Calculations on C4H12Cl2CoN20 (P4nc) (at 16 GPa) with PET-OMat-S (machine-learned potential) (remark: without LO-TO splitting) yield a highest-frequency Γ mode without LO–TO splitting of 3508 cm⁻¹.
Calculations on ZnAuAgCu (#216) with r²SCAN yield a bulk modulus B of 134 GPa.
Calculations on electrons in In2WO6 (P42/mnm) with r2SCAN + spin-orbit coupling yield a thermoelectric power at 600 K and a carrier density of 1e+18 cm⁻³ of -542 uV/K, a thermoelectric power at 600 K and a carrier density of 1e+19 cm⁻³ of -346 uV/K, a thermoelectric power at 600 K and a carrier density of 1e+20 cm⁻³ of -164 uV/K and a thermoelectric power at 600 K and a carrier density of 1e+21 cm⁻³ of -55 uV/K.
Calculations on PuAuFrSe3 (#63) with r2SCAN+rVV10 yield an electron effective mass along [100] of 3.2 m_e and an electron effective mass along the c axis of 46 m_e.
With r2SCAN+rVV10, we obtain for C16H12CoN6S2 (C2/c) a CBM effective mass of 36.00 m_e.
With r2SCAN+rVV10 with dielectric-dependent hybrid r2SCAN band edges, we obtain for tetragonal CuGaTe2(110) on a tetragonal ZnSnAs2(110) substrate (remark: not checked against measurements) a VBM of the film relative to the substrate of 0.18 eV and a CBM of the film relative to the substrate of 0.69 eV.
With HSE, we obtain for Mg4STe2Se (Pm) an average nearest-neighbor distance around Te (CN = 4) of 2.748 angstrom and an average nearest-neighbor distance around Se (CN = 4) of 2.620 angstrom.
Calculations on SiSeS (#46) with r2SCAN+rVV10 (remark: without LO-TO splitting) yield a highest-frequency Γ mode without LO–TO splitting of 586 cm⁻¹.